Computed values

CsRbSiBrI5 in Imm2 | DFT (PBEsol) | conventional cell volume: 695.0 Å³ | number of formula units Z: 2
LiBC in P6₃/mmc, No. 194 | HSE06 hybrid DFT | conventional cell volume (Z = 2): 45.18 Å³
NbCoPb in F4̄3m, No. 216 | r2SCAN meta-GGA | conventional cell volume: 217.9 Å³ | number of atoms in the cell: 12
Ba8Pt3S in R-3m | r2SCAN+rVV10 | conventional cell volume (hexagonal axes, Z = 3): 1626 Å³ | volume per atom: 45.18 Å³
Ca₂Zr₇O₁₆ in C2/m, No. 12 | r2SCAN meta-GGA | conventional cell volume (Z = 2): 637.5 Å³
Ta₃MoTe₈ in P6̄m2, No. 187 | optB88-vdW | conventional cell volume: 342.5 Å³ | number of atoms in the cell: 12
HfZnGeO in P4/nmm, No. 129 | HSE06 hybrid DFT | conventional cell volume (Z = 2): 117.7 Å³ | volume per atom: 14.71 Å³
C26H20CoN10S2 in C2/m | r2SCAN+rVV10 | conventional cell volume: 1208 Å³ | number of formula units Z: 2
CuMg₂GaS₄ in Pmn2₁, No. 31 | HSE06 hybrid DFT | conventional cell volume (Z = 2): 333.9 Å³
Nb3Co2Al3 in P-62m | DFT (PBEsol) | conventional cell volume (Z = 1): 120.3 Å³
GeSn3O8 in Pmmm | r2SCAN meta-GGA | conventional cell volume: 137.7 Å³ | number of formula units Z: 1
CsGdS₄ in P4/nbm, No. 125 | r2SCAN+rVV10 | conventional cell volume: 307.3 Å³ | number of atoms in the cell: 12